Calculated properties

formula, symmetry, system, functional, PBEsol energy above the lower-energy polymorph reported for this attempt [meV/atom]
TaIrSi, F-43m, compare: structure, PBEsol against the same structure, 131